First-principles data

We ran SevenNet-l3i5 (machine-learned potential) on Al3GaO6 in R3 and found that its unit cell volume (hexagonal axes) is 271.9 Å³, its number of formula units Z is 3 and its volume per atom is 9.064 Å³. When MgCd2STe2 in C2 is calculated with PET-OMat-S (machine-learned potential) (remark: doubtful), the unit cell volume (Z = 2) is 341.6 Å³. We ran PET-OMat-S (machine-learned potential) on Y₂Ge in R3̄m (remark: doubtful: it relaxed to a cell whose proportions differ from the given one's by over 8%) and found that its unit cell volume (hexagonal axes, 9 atoms) is 267.6 Å³. We ran rigid-ion Morse (force field) on SrTiO₃ in Imma (remark: doubtful) and found that its unit cell volume (20 atoms) is 241.4 Å³. We ran HSE on RbYbS₂ in P6₃/mmc and found that its unit cell volume (8 atoms) is 209.8 Å³ and its volume per atom is 26.23 Å³. We ran GGA-PBEsol on PbZrF₆ in Fm3̄m and found that its unit cell volume (32 atoms) is 706.9 Å³. We ran r2SCAN+SOC on GaAl₂PAs₂ in Immm and found that its unit cell volume (12 atoms) is 213.0 Å³. When In2GaPSb2 in Imm2 is calculated with PBE+D3(BJ), the unit cell volume (Z = 2) is 356.5 Å³. We ran GGA-PBEsol on AgAuIn2 in P-3m1 and found that its unit cell volume is 88.16 Å³, its number of formula units Z is 1 and its volume per atom is 22.04 Å³. We ran GGA-PBEsol on ZrTeSe₅ in Amm2 and found that its unit cell volume is 447.7 Å³ and its number of formula units Z is 2. We ran r²SCAN on MoRh3 in Pm-3m and found that its unit cell volume is 56.16 Å³ and its number of formula units Z is 1. When LiIrSi₂O₆ in R3 is calculated with HSE, the unit cell volume (hexagonal axes, 30 atoms) is 254.8 Å³. We ran r²SCAN on LiSrSb in Pnma and found that its unit cell volume is 330.6 Å³ and its number of formula units Z is 4. We ran non-SCC DFTB (tight binding) on w-BN in P6₃mc and found that its unit cell volume (4 atoms) is 25.48 Å³. We ran GGA-PBEsol on AuCuSnBi in P3m1 and found that its unit cell volume (Z = 1) is 86.96 Å³. When W4C3 in R-3m is calculated with r²SCAN, the unit cell volume (hexagonal axes, 21 atoms) is 238.0 Å³. When NbRu₄Mo₅ in P4/mmm is calculated with PET-OMat-S (machine-learned potential), the unit cell volume (10 atoms) is 154.4 Å³ and the volume per atom is 15.44 Å³. We ran PET-OMat-S (machine-learned potential) on InGaAl2Se2S4 in Pm and found that its unit cell volume is 254.4 Å³ and its number of formula units Z is 1. We ran MACE-MPA-0+D3(BJ) (machine-learned potential) on Sr₂PbTiO₆ in I4/m and found that its unit cell volume is 268.5 Å³ and its number of formula units Z is 2. When La2Zr2O7 in Fd-3m is calculated with r²SCAN, the unit cell volume is 1265 Å³ and the number of formula units Z is 8. We ran r²SCAN on LiAlW2Si3N8 in P63/mmc and found that its unit cell volume (60 atoms) is 628.2 Å³. When Hf2Ti2TaN5 in Imm2 is calculated with GGA-PBEsol, the unit cell volume is 208.8 Å³, the number of atoms in the cell is 20 and the volume per atom is 10.44 Å³. When Rb2InScS4 in P2/m is calculated with optB88-vdW, the unit cell volume is 199.9 Å³ and the number of atoms in the cell is 8. When Fr₂LiIr(CN)₆ in Fm3̄m is calculated with r²SCAN, the unit cell volume (Z = 4) is 1242 Å³ and the volume per atom is 19.41 Å³. We ran SevenNet-l3i5 (machine-learned potential) on VSO5 in Pnma and found that its unit cell volume is 379.9 Å³ and its number of formula units Z is 4. We ran r²SCAN on PdS₂ in Pnnm and found that its unit cell volume (Z = 2) is 106.7 Å³ and its volume per atom is 17.78 Å³. We ran r²SCAN on PrBi₂O₄Cl in P4/mmm and found that its unit cell volume is 141.5 Å³ and its number of formula units Z is 1. We ran r²SCAN on CaAl₂S₄ in Cccm and found that its unit cell volume is 616.5 Å³ and its number of formula units Z is 4. When AgSn₄ in Ccce is calculated with SevenNet-l3i5 (machine-learned potential), the unit cell volume (Z = 4) is 529.7 Å³. We ran r²SCAN on VHO in F4̄3m and found that its unit cell volume is 98.76 Å³ and its number of formula units Z is 4. When LuZnGa3 in I4mm is calculated with PET-OMAD-S (machine-learned potential), the unit cell volume (10 atoms) is 178.7 Å³ and the volume per atom is 17.87 Å³. We ran GGA-PBE on YTaO₄ in P2₁ and found that its unit cell volume (Z = 2) is 146.0 Å³ and its volume per atom is 12.16 Å³.